First-principles data

r2SCAN meta-GGA gives PbCa<sub>2</sub> (No. 194) (wavelength: 300, thickness: 10) a least plasma energy over polarisations of 1.48 eV, a ratio of the second-greatest to the greatest of the three principal plasma energies of 0.92, a reflectance at 300 nm of 47 %, a plasmonic quality −ε1/ε2 at 300 nm of 0.44, a lightness L* of 82 and a redness a* of -6.
r2SCAN meta-GGA predicts that KSrBi2O6 (I-42m) has a least plasma energy over polarisations of 3.40 eV, a share of sunlight that a flat surface absorbs of 63 %, a plasmonic quality −ε1/ε2 at 633 nm of 0.00, a reflectance at 633 nm of 10 %, a transmittance of daylight through a film 10 nm thick of 79 % and a contrast of the reflectance between polarisations at 633 nm of 3 points.
DFT (PBEsol) gives WVP<sub>2</sub> (No. 44) (wavelength: 633, thickness: 10) a least plasma energy over polarisations of 4.01 eV, a reflectance at 633 nm of 52 %, a plasmonic quality −ε1/ε2 at 633 nm of 0.00, a lightness L* of 77, a redness a* of -1 and a yellowness b* of 6.
DFT (PBEsol) gives YSrS<sub>2</sub> (No. 166) (wavelength: 633, thickness: 10) a least plasma energy over polarisations of 4.09 eV, a ratio of the second-greatest to the greatest of the three principal plasma energies of 1, a width of the clear window above the lowest plasmon of 1.33 eV, a reflectance at 633 nm of 33 %, a plasmonic quality −ε1/ε2 at 633 nm of 0.45 and a lightness L* of 35.
DFT (PBEsol) gives GaMg<sub>3</sub>Sr (No. 129) (wavelength: 300, thickness: 10) a least plasma energy over polarisations of 2.28 eV, a reflectance at 300 nm of 77 %, a plasmonic quality −ε1/ε2 at 300 nm of 2.61, a lightness L* of 87, a redness a* of -1 and a yellowness b* of -6.
r2SCAN meta-GGA predicts that Zn<sub>2</sub>NiLi<sub>6</sub>Si<sub>3</sub> (No. 44) has a least plasma energy over polarisations of 4.25 eV, a share of sunlight that a flat surface absorbs of 45 %, a plasmonic quality −ε1/ε2 at 555 nm of 0.00, a reflectance at 555 nm of 28 %, a transmittance of daylight through a film 10 nm thick of 58 % and a contrast of the reflectance between polarisations at 555 nm of 3 points.
r²SCAN+rVV10 predicts that AgSrI (No. 164) has a least plasma energy over polarisations of 0.88 eV, a share of sunlight that a flat surface absorbs of 65 %, a plasmonic quality −ε1/ε2 at 1550 nm of 0.35, a reflectance at 1550 nm of 45 % and a contrast of the reflectance between polarisations at 1550 nm of 44 points.
r2SCAN meta-GGA predicts that CsSe (No. 176) has a least plasma energy over polarisations of 0.36 eV and a share of sunlight that a flat surface absorbs of 79 %.
r²SCAN+rVV10 gives Lu<sub>3</sub>H<sub>2</sub>Br<sub>4</sub> (No. 164) a least plasma energy over polarisations of 0.12 eV, a share of sunlight that a flat surface absorbs of 72 %, a plasmonic quality −ε1/ε2 at 633 nm of 0.00, a reflectance at 633 nm of 17 % and a share of daylight that a film 10 nm thick passes of 71 %.
r²SCAN+rVV10 gives LiSrPo3 (P4/nmm) a least plasma energy over polarisations of 0.09 eV, a share of sunlight that a flat surface absorbs of 39 %, a plasmonic quality −ε1/ε2 at 555 nm of 3.13, a reflectance at 555 nm of 69 %, a transmittance of daylight through a film 10 nm thick of 89 % and a contrast of the reflectance between polarisations at 555 nm of 69 points.
r²SCAN+rVV10 gives Sr<sub>2</sub>C<sub>6</sub>P (No. 164) a least plasma energy over polarisations of 1.37 eV, a share of sunlight that a flat surface absorbs of 62 %, a plasmonic quality −ε1/ε2 at 633 nm of 0.00, a reflectance at 633 nm of 16 %, a transmittance of daylight through a film 10 nm thick of 74 % and a contrast of the reflectance between polarisations at 633 nm of 11 points.
DFT (PBEsol) gives BaDyS2 (Fd-3m) (wavelength: 555, thickness: 200) a least plasma energy over polarisations of 4.27 eV, a ratio of the second-greatest to the greatest of the three principal plasma energies of 1, a width of the clear window above the lowest plasmon of 1.18 eV, a reflectance at 555 nm of 3 %, a plasmonic quality −ε1/ε2 at 555 nm of 0.00 and a lightness L* of 28.
r2SCAN meta-GGA gives Zr<sub>3</sub>O (No. 182) (wavelength: 633, thickness: 10) a least plasma energy over polarisations of 1.86 eV, a reflectance at 633 nm of 52 %, a plasmonic quality −ε1/ε2 at 633 nm of 0.00, a lightness L* of 78, a redness a* of -3 and a yellowness b* of 0.00.
r²SCAN+rVV10 gives RhBaH<sub>2</sub> (No. 123) (wavelength: 633, thickness: 10) a least plasma energy over polarisations of 2.38 eV, a reflectance at 633 nm of 42 %, a plasmonic quality −ε1/ε2 at 633 nm of 0.00, a lightness L* of 68, a redness a* of 3 and a yellowness b* of 7.
r2SCAN meta-GGA predicts that Y<sub>2</sub>AsS (No. 166) has a least plasma energy over polarisations of 4.88 eV, a share of sunlight that a flat surface absorbs of 49 % and a transmittance of daylight through a film 200 nm thick of 8 %.
DFT (PBEsol) predicts that MgZn7 (P-6m2) (wavelength: 532, thickness: 10) has a least plasma energy over polarisations of 7.27 eV, a reflectance at 532 nm of 88 %, a plasmonic quality −ε1/ε2 at 532 nm of 2.30, a lightness L* of 95, a redness a* of 0.00 and a yellowness b* of -1.
DFT (PBEsol) gives Pd<sub>2</sub>MgLi<sub>3</sub>Si<sub>2</sub> (No. 160) (wavelength: 633, thickness: 10) a least plasma energy over polarisations of 6.83 eV, a width of the clear window above the lowest plasmon of 0.00 eV, a reflectance at 633 nm of 84 %, a plasmonic quality −ε1/ε2 at 633 nm of 3.65, a lightness L* of 80 and a redness a* of 15.
r2SCAN meta-GGA gives VMo11 (Immm) (wavelength: 633, thickness: 10) a least plasma energy over polarisations of 7.70 eV, a reflectance at 633 nm of 61 %, a plasmonic quality −ε1/ε2 at 633 nm of 0.02, a lightness L* of 81, a redness a* of 0.00 and a yellowness b* of 0.00.
DFT (PBEsol) predicts that Ga<sub>7</sub>SrP (No. 107) (wavelength: 532, thickness: 10) has a least plasma energy over polarisations of 3.51 eV, a ratio of the second-greatest to the greatest of the three principal plasma energies of 1, a reflectance at 532 nm of 77 %, a plasmonic quality −ε1/ε2 at 532 nm of 0.89, a lightness L* of 90 and a redness a* of 1.
DFT (PBEsol) gives IrLiO<sub>3</sub> (No. 161) (wavelength: 633, thickness: 200) a least plasma energy over polarisations of 3.02 eV, a ratio of the second-greatest to the greatest of the three principal plasma energies of 1, a width of the clear window above the lowest plasmon of 0.00 eV, a reflectance at 633 nm of 11 %, a plasmonic quality −ε1/ε2 at 633 nm of 0.00 and a lightness L* of 48.
r2SCAN meta-GGA gives Al<sub>5</sub>Pt<sub>3</sub>Si (No. 129) a least plasma energy over polarisations of 5.82 eV, a ratio of the second-greatest to the greatest of the three principal plasma energies of 1 and a mean ε2 of the transitions between bands from 800 to 2500 nm of 28.2.
r²SCAN+rVV10 gives tetragonal YC<sub>2</sub> a least plasma energy over polarisations of 6.46 eV, a share of sunlight that a flat surface absorbs of 12 %, a plasmonic quality −ε1/ε2 at 633 nm of 11.01, a reflectance at 633 nm of 94 %, a transmittance of daylight through a film 10 nm thick of 83 % and a contrast of the reflectance between polarisations at 633 nm of 3 points.
DFT (PBEsol) gives Al<sub>3</sub>PdBa (No. 107) (wavelength: 633, thickness: 10) a least plasma energy over polarisations of 4.25 eV, a ratio of the second-greatest to the greatest of the three principal plasma energies of 1, a reflectance at 633 nm of 62 %, a plasmonic quality −ε1/ε2 at 633 nm of 0.66, a lightness L* of 80 and a redness a* of 1.
DFT (PBEsol) predicts that In<sub>3</sub>Pd<sub>5</sub>MgSi (No. 160) (wavelength: 800, thickness: 10) has a least plasma energy over polarisations of 5.50 eV, a ratio of the second-greatest to the greatest of the three principal plasma energies of 1, a reflectance at 800 nm of 76 %, a plasmonic quality −ε1/ε2 at 800 nm of 1.47, a lightness L* of 74 and a redness a* of 4.
r2SCAN meta-GGA predicts that ScN<sub>6</sub> (No. 176) has a least plasma energy over polarisations of 1.24 eV, a share of sunlight that a flat surface absorbs of 54 %, a plasmonic quality −ε1/ε2 at 800 nm of 0.26, a reflectance at 800 nm of 42 %, a transmittance of daylight through a film 10 nm thick of 52 % and a contrast of the reflectance between polarisations at 800 nm of 28 points.
r2SCAN meta-GGA predicts that K2Ag3Cl (P321) has a least plasma energy over polarisations of 0.74 eV, a share of sunlight that a flat surface absorbs of 36 %, a plasmonic quality −ε1/ε2 at 633 nm of 1.64, a reflectance at 633 nm of 71 % and a transmittance of daylight through a film 10 nm thick of 86 %.
r2SCAN meta-GGA gives Ni<sub>2</sub>TlS<sub>2</sub> (No. 139) a least plasma energy over polarisations of 0.57 eV, a share of sunlight that a flat surface absorbs of 56 % and a transmittance of daylight through a film 200 nm thick of 0.0 %.
r²SCAN+rVV10 predicts that BiPd<sub>5</sub>CsS<sub>2</sub> (No. 123) (wavelength: 633, thickness: 10) has a least plasma energy over polarisations of 0.62 eV, a reflectance at 633 nm of 36 %, a plasmonic quality −ε1/ε2 at 633 nm of 0.00, a lightness L* of 71, a redness a* of -2 and a yellowness b* of -7.
DFT (PBEsol) predicts that TiHfCCl<sub>2</sub> (No. 11) (wavelength: 633, thickness: 10) has a least plasma energy over polarisations of 0.12 eV, a reflectance at 633 nm of 32 %, a plasmonic quality −ε1/ε2 at 633 nm of 0.00, a lightness L* of 56, a redness a* of 4 and a yellowness b* of 2.
r2SCAN meta-GGA gives BiBaPo<sub>2</sub>Te (No. 11) (wavelength: 633, thickness: 10) a least plasma energy over polarisations of 0.12 eV, a ratio of the second-greatest to the greatest of the three principal plasma energies of 0.95, a reflectance at 633 nm of 63 %, a plasmonic quality −ε1/ε2 at 633 nm of 0.55, a lightness L* of 83 and a redness a* of -3.
r2SCAN meta-GGA predicts that Au<sub>3</sub>Rb (No. 189) has a least plasma energy over polarisations of 2.51 eV, a share of sunlight that a flat surface absorbs of 38 %, a plasmonic quality −ε1/ε2 at 555 nm of 1.48, a reflectance at 555 nm of 53 % and a contrast of the reflectance between polarisations at 555 nm of 68 points.
DFT (PBE) gives Ir<sub>2</sub>CaSi<sub>2</sub> (No. 139) (wavelength: 633, thickness: 10) a least plasma energy over polarisations of 4.04 eV, an energy of the lowest plasmon of 19.25 eV, a plasmonic quality −ε1/ε2 at 633 nm of 0.00, a lightness L* of 74 and a width of the hyperbolic range of photon energy of 0.00 eV.